When tetragonal MnGeO$_{4}$ (I4$_{1}$md) is calculated with r2SCAN+U, the K$_{0}$ is 250 GPa. When triclinic Pd$_{15}$EuSe$_{32}$ (P1) is calculated with r2SCAN+rVV10, the K$_{0}$ is 40 GPa. We ran r2SCAN+rVV10 on hexagonal Ti$_{3}$SbTe$_{3}$ (P6$_{3}$/m) and found that its K$_{0}$ is 46 GPa. We ran DFT-PBEsol on monoclinic Na$_{2}$RbCsBrCl$_{3}$ (Cm) and found that its K$_{0}$ is 17 GPa. When orthorhombic GaPdTb (Pnma) is calculated with DFT (r2SCAN), the K$_{0}$ is 103 GPa. We ran DFT (r2SCAN) on cubic CuEu (Pm-3m) and found that its K$_{0}$ is 42 GPa. We ran DFT (r2SCAN) on rhombohedral Gd$_{4}$Ba$_{3}$O$_{9}$ (R3) and found that its K$_{0}$ is 105 GPa. When cubic PdCu$_{2}$Cr (Fm-3m) is calculated with DFT (r2SCAN) (remark: not the ground state), the K$_{0}$ is 143 GPa. We ran PET-OMat-S (machine-learned potential) on hexagonal Rh$_{3}$Ta$_{4}$ (P6/mmm) and found that its K$_{0}$ is 222 GPa. We ran DFT (r2SCAN) on pyrite-type OsO$_{2}$ and found that its K$_{0}$ is 341 GPa. We ran DFT (r2SCAN) on monoclinic Zn$_{2}$CuSb$_{2}$O$_{8}$ (C2/m) and found that its K$_{0}$ is 129 GPa. We ran MACE-MPA-0 (machine-learned potential) on CdGa7 (Fm-3m) and found that its K$_{0}$ is 45 GPa. When PdPtBi4 (P21/c) is calculated with r2SCAN+rVV10, the K$_{0}$ is 90 GPa. When orthorhombic Na$_{2}$CsSb (Pmmn) is calculated with r2SCAN+rVV10, the K$_{0}$ is 13 GPa. When GdTiGe (I4/mmm) is calculated with DFT (r2SCAN), the K$_{0}$ is 88 GPa. We ran DFT (r2SCAN) on Bi6IrO12 (R-3) and found that its K$_{0}$ is 76 GPa. When tetragonal InNi$_{2}$Ti$_{2}$ (P4/mbm) is calculated with DFT (r2SCAN), the K$_{0}$ is 151 GPa. We ran DFT (r2SCAN) on NbMnP (Pnma) and found that its K$_{0}$ is 183 GPa. When Cr3S4-type FeTi2S4 (C2/m) is calculated with DFT (r2SCAN), the K$_{0}$ is 72 GPa. When orthorhombic AlZnGeN$_{3}$ (C222) is calculated with DFT (r2SCAN), the K$_{0}$ is 198 GPa. When monoclinic Ni$_{2}$LaCa$_{2}$ (C2/c) is calculated with DFT (r2SCAN), the K$_{0}$ is 33 GPa. When orthorhombic Mn$_{3}$Cu$_{2}$Se$_{4}$ (Pna2$_{1}$) is calculated with DFT (r2SCAN), the K$_{0}$ is 55 GPa. We ran DFT (r2SCAN) on hexagonal SnZrScC (P6$_{3}$mc) and found that its K$_{0}$ is 117 GPa. When rhombohedral LiPF$_{6}$ (R-3) is calculated with DFT (r2SCAN), the K$_{0}$ is 24 GPa.